aluminium selenide [Imm2] by r²SCAN+rVV10 -> average Al vibrational frequency ωav 313 cm⁻¹, average Se vibrational frequency ωav 146 cm⁻¹
Ba₃CaSn₂ [Ibam] by r2SCAN -> average Ba vibrational frequency ωav 66 cm⁻¹, average Ca vibrational frequency ωav 147 cm⁻¹, average Sn vibrational frequency ωav 84 cm⁻¹
Mn(OH)Cl [Pnma] by r²SCAN+U+rVV10 -> average Mn vibrational frequency ωav 166 cm⁻¹, average O vibrational frequency ωav 411 cm⁻¹, average H vibrational frequency ωav 1623 cm⁻¹, average Cl vibrational frequency ωav 162 cm⁻¹
MgHgCd₂S₄ [I4̄2m] by r²SCAN+rVV10 -> average Mg vibrational frequency ωav 261 cm⁻¹, average Hg vibrational frequency ωav 57 cm⁻¹, average Cd vibrational frequency ωav 99 cm⁻¹, average S vibrational frequency ωav 247 cm⁻¹
NiGaF₆ [R3̄] by r²SCAN+U -> average Ni vibrational frequency ωav 292 cm⁻¹, average Ga vibrational frequency ωav 247 cm⁻¹, average F vibrational frequency ωav 322 cm⁻¹
carbon nitride imide (C₂HN₃) by r2SCAN -> average C vibrational frequency ωav 931 cm⁻¹, average H vibrational frequency ωav 1769 cm⁻¹, average N vibrational frequency ωav 806 cm⁻¹
KMnP [P4/nmm] by r2SCAN -> average K vibrational frequency ωav 125 cm⁻¹, average Mn vibrational frequency ωav 170 cm⁻¹, average P vibrational frequency ωav 236 cm⁻¹
CsCl-type ScIr by r2SCAN -> average Sc vibrational frequency ωav 247 cm⁻¹, average Ir vibrational frequency ωav 117 cm⁻¹